Computed values

1. Mn3WO6 (R-3, rhombohedral): DFT (r2SCAN) (remark: not the ground state; doubtful: two programs disagree under PBEsol) reflectance at 589 nm 23.58 %, extinction coefficient at 589 nm 1.074, extinction coefficient at 193 nm 0.920
2. TiIr (Pm-3m, cubic), at 8 GPa: DFT-LDA reflectance at 589 nm 46.23 %, refractive index at 589 nm 3.827, extinction coefficient at 589 nm 2.273, refractive index at 193 nm 1.134, extinction coefficient at 193 nm 2.583
3. HgTe (P63/mmc, hexagonal), at 4 GPa: AM05 reflectance at 589 nm 43.00 %, refractive index at 589 nm 4.196, extinction coefficient at 589 nm 1.565, refractive index at 193 nm 1.277, extinction coefficient at 193 nm 1.594 [measured: HgTe (F-43m) at ambient pressure: refractive index = 3.7]
4. RuIrNi4Al2C (P4/mmm, tetragonal), superlattice period 2 + 2: DFT (r2SCAN) reflectance at 589 nm 58.26 %, refractive index at 589 nm 2.610, extinction coefficient at 589 nm 3.462, refractive index at 193 nm 2.080, extinction coefficient at 193 nm 1.782
5. MoCu3 (Pmmn, orthorhombic): BEEF-vdW reflectance at 589 nm 54.84 %, refractive index at 589 nm 3.090, extinction coefficient at 589 nm 3.262, refractive index at 193 nm 1.315, extinction coefficient at 193 nm 1.949
6. Ag2HgPbS2Te2 (Aem2, orthorhombic): mBJ reflectance at 589 nm 24.67 %, extinction coefficient at 589 nm 0.982, refractive index at 193 nm 1.740, extinction coefficient at 193 nm 1.672